First-principles data

## UHf₂N₂ (R3̄m, rhombohedral)
DFT (r2SCAN) results
largest atomic moment: 1.54 μB
magnetisation: 0.00 T
size of the spin polarisation at Fermi level: 0.0 %
lead of parallel spins over the best other order: -8 meV per magnetic atom

## CrMoCl6 (Fdd2)
HSE06+D3 results
largest atomic moment: 2.80 μB
magnetisation: 0.38 T
lead of parallel spins over the best other order: 1 meV per magnetic atom